We ran r²SCAN on Mn2Pt5Ga intermetallic (Pbam) and found that its C11 is 320 GPa, its C12 is 126 GPa, its C13 is 165 GPa, its C22 is 322 GPa, its C23 is 175 GPa and its C33 is 278 GPa.